Calculated properties

* tetragonal As1 Cu1 Mg1 (P4/nmm): DFT-HSE06 computed bandgap 0.2 eV
* YRh2Ge2 (I4/mmm): DFT-r2SCAN computed bandgap 0.0 eV
* fluorite-type HgF2: GW (G0W0 from PBE) computed bandgap 2.6 eV
* trigonal B1 Ga1 P1 Sb1 (P3m1), (0001) in-plane biaxial strain of +3%: B3PW91 computed bandgap 1.5 eV
* GeH2Cl2 (Cmc21): r²SCAN+D4 computed bandgap 5.4 eV
* rhombohedral Hf1 N4 Zr2 (R-3m): DFT-HSE06 computed bandgap 2.0 eV
* KSiBO4 (Cm): DFT-HSE06 computed bandgap 6.9 eV
* Ba2Ag4PbS5 (R-3m): DFT-HSE06 computed bandgap 1.4 eV
* fluorite CdF2, under 2.5 GPa pressure: GW (G0W0 from PBE) computed bandgap 5.7 eV; vs experiment: CdF2 (cubic fluorite, Fm-3m) at ambient pressure: band gap = 8.0 eV
* monoclinic As4 Ba3 Zn2 (C2/m): WC computed bandgap 0.0 eV
* tetragonal Ba1 K2 Si1 Te4 (I-42m): DFT-HSE06 computed bandgap 1.8 eV
* orthorhombic Ca1 Ge1 (Cmcm): DFT-r2SCAN computed bandgap 0.0 eV
* cubic CdTe: r²SCANh computed bandgap 1.8 eV; vs experiment: band gap = 1.5 eV (bulk)
* cristobalite-type BAsO4 (I-4), under 9 GPa pressure: DFT-PBE computed bandgap 4.4 eV
* rhombohedral Pd1 S2 Sn2 (R-3): r²SCAN+rVV10 computed bandgap 0.0 eV
* K2MgSnSe4 (I-42m): DFT-HSE06 computed bandgap 2.9 eV